Computed values

YCo2BGe [I4mm, #107] by r2SCAN meta-GGA => conventional cell volume 134.7 Å³, number of formula units Z 2, volume per atom 13.46 Å³
RbTlCuBr4 [P-1, #2] by r2SCAN+rVV10 => conventional cell volume 437.5 Å³, number of formula units Z 2
Pd3Al [Pm-3m, #221] by PET-OMAD-S (machine-learned potential) => conventional cell volume 56.95 Å³, number of formula units Z 1
trigonal GeSb4Te7 [P-3m1] by HSE06+D3 => conventional cell volume 352.7 Å³, number of atoms in the cell 12
Li10Zn4O9 [P42/nmc] by r2SCAN meta-GGA => conventional cell volume 431.9 Å³, number of formula units Z 2
SnGe3Te4 [R-3m, #166] by MACE-MPA-0 (machine-learned potential) => conventional cell volume (hexagonal axes) 681.6 Å³, number of formula units Z 3
Mg2Cr3O8 [P63mc, #186] by r2SCAN+U => conventional cell volume 270.1 Å³, number of atoms in the cell 26, volume per atom 10.39 Å³
Cs2SrSe2O8 [R-3m, #166] by GGA-PBEsol => conventional cell volume (hexagonal axes, 39 atoms) 685.8 Å³, volume per atom 17.58 Å³
SrLaCuN2 [P4/nmm, #129] by r2SCAN meta-GGA => conventional cell volume 357.8 Å³, number of formula units Z 4
Y4Hf3SnO14 [R-3m] by GGA-PBEsol => conventional cell volume (hexagonal axes) 843.3 Å³, number of formula units Z 3
Pd3Co2In2 [C2/m] by BEEF-vdW => conventional cell volume 224.6 Å³, number of atoms in the cell 14
Ba2HfOS3 [Immm] by optB88-vdW => conventional cell volume (14 atoms) 341.7 Å³